Crystal & Case & Method & Cleaving energy [J/m^2] \\
\hline
CdI2-type HfS$_2$ & 2D sheet, 2 layers & r2SCAN+rVV10 & 0.30 \\